DFT results

r2SCAN run on Ag₂W₂O₇ (silver ditungstate) [P1̄] finished: vibrational entropy at 50 K = 38 J/(mol K), vibrational entropy at 100 K = 98 J/(mol K), vibrational entropy at 200 K = 199 J/(mol K), vibrational entropy at 298 K = 277 J/(mol K), vibrational entropy at 600 K = 441 J/(mol K), vibrational entropy at 1000 K = 574 J/(mol K)
PBEsol+DMFT run on Pd₃Co₄Ni [Pm] finished: Sommerfeld parameter γ = 238.56 mJ/(mol K²)
r2SCAN run on Tm₂S₃ (thulium sesquisulfide) [Ia3̄] finished: vibrational entropy at 50 K = 18.5 J/(mol K), vibrational entropy at 100 K = 54.0 J/(mol K), vibrational entropy at 200 K = 116.0 J/(mol K), vibrational entropy at 298 K = 160.0 J/(mol K), vibrational entropy at 600 K = 243.5 J/(mol K), vibrational entropy at 1000 K = 306.5 J/(mol K)
PBEsol+DMFT run on VTe₃ [Cmcm], external pressure of 0.5 GPa finished: Sommerfeld parameter γ = 5.772 mJ/(mol K²)
r2SCAN+U+rVV10 run on NiRh₂F₁₂ [P1̄] finished: CV at 50 K = 58 J/(mol K), CV at 100 K = 144 J/(mol K), CV at 200 K = 249 J/(mol K), CV at 298 K = 300 J/(mol K), CV at 600 K = 351 J/(mol K), CV at 1000 K = 366 J/(mol K)
r2SCAN+DMFT at 600 K with a fixed double counting run on Co₂₅Al₄ [I4̄3m] finished: relative DMFT spectral weight of the magnetic ions at the poorer gap edge (taken as 0 for no gap or a gap set by a wide band) = 0.00 %, electronic heat capacity coefficient by DMFT = 403 mJ/(mol K²)
r2SCAN+rVV10 run on NiMnFeTe3 [P21/m] finished: ΔE_hull = 39 meV atom⁻¹, cohesive energy (E_coh) = 3.74 eV/atom, electronic density of states at the Fermi level N(EF) = 0.45 per eV per atom, γ_bare = 6.30 mJ/(mol K²), ρ_calc = 6.57 g/cc, E_form (SOC) = -0.269 eV/atom
r2SCAN run on Ca₂MgMnSe₄ [P2/m] finished: vibrational entropy at 50 K = 27.2 J/(mol K), vibrational entropy at 100 K = 97.6 J/(mol K), vibrational entropy at 200 K = 210.4 J/(mol K), vibrational entropy at 298 K = 284.8 J/(mol K), vibrational entropy at 600 K = 420.8 J/(mol K), vibrational entropy at 1000 K = 521.6 J/(mol K)
r2SCAN+rVV10 run on amorphous GeSbTe (atomic ratio Ge:Sb:Te = 25:20:55) (remark: a learned potential made the glass) finished: vibrational entropy at 300 K = 5.76 k_B per atom, phonon zero-point energy = 19.1 meV atom⁻¹
r2SCAN run on Ba3Ag4Zn2 [C2/m] finished: ΔE_hull = 15 meV atom⁻¹, cohesive energy (E_coh) = 2.54 eV/atom, electronic density of states at the Fermi level N(EF) = 0.67 per eV per atom, γ_bare = 14.31 mJ/(mol K²), ρ_calc = 6.14 g/cc
PET-OMAD-S (machine-learned potential) run on cubic scandium mononitride (ScN) finished: coefficient of linear expansion at 300 K averaged over the three principal axes = 7.887 ×10⁻⁶ K⁻¹, overall Grueneisen parameter (T = 300 K) = 1.648, isobaric heat capacity Cp at T = 300 K = 37.78 J/(mol K), entropy at 298.15 K = 29.48 J/(mol K) [experiment: linear thermal expansion coefficient = 8.4 10⁻⁶/K (face-centred cubic, 293 to 1343 K), heat capacity = 37.1 J/(mol K) (298.15 K), standard entropy = 29.7 J/(mol K) (298.15 K)]
r2SCAN run on La₃Ni₂In₇ [Cmmm] finished: ΔE_hull = 21 meV atom⁻¹, cohesive energy (E_coh) = 3.70 eV/atom, electronic density of states at the Fermi level N(EF) = 0.57 per eV per atom, γ_bare = 16.2 mJ/(mol K²), ρ_calc = 7.43 g/cc